{"formula": "Sn6GeF16", "sg": "C2/c", "xc": "r2SCAN+rVV10", "nearest-neighbour Ge–F distance [Å]": 1.80, "nearest-neighbour Sn–F distance [Å]": 2.07}
{"formula": "ZnAl", "sg": "R-3m", "xc": "r²SCAN", "average Bader volume of Zn [Å³]": 16.6, "average Bader volume of Al [Å³]": 14.0}
{"formula": "indium phosphide", "case": "silicon interstitial, defect formation energy minimized over growth conditions", "xc": "r2SCAN+rVV10 with HSE06 band edges", "energy of formation for net charge +2 with the electron chemical potential at the VBM [eV]": 1.49, "energy of formation for net charge 0 with the electron chemical potential at the VBM [eV]": 3.88, "energy of formation for net charge -1 with the electron chemical potential at the VBM [eV]": 5.62, "energy of formation for net charge -2 with the electron chemical potential at the VBM [eV]": 7.24}
{"formula": "Tl3GdBr6", "sg": "P21/c", "xc": "r2SCAN+rVV10", "E_hull [meV atom⁻¹]": 35, "cohesive energy of the solid [eV/atom]": 3.44, "ρ [g/cm³]": 5.97, "heat of formation with spin-orbit effects included [eV/atom]": -1.364}